| formula | symmetry | method | energy above hull (E<sub>hull</sub>) [meV per atom] | cohesive energy [eV per atom] | Fermi-level density of states [per eV per atom] | bare electronic specific heat coefficient γ [mJ/(mol K²)] | mass per unit volume [g/cm^3] | formation energy per atom including spin-orbit coupling [eV per atom] |
|---|---|---|---|---|---|---|---|---|
| orthorhombic HfNbP | Pnma | r²SCAN | 0.0 | 6.52 | 0.45 | 3.18 | 10 | -1.130 |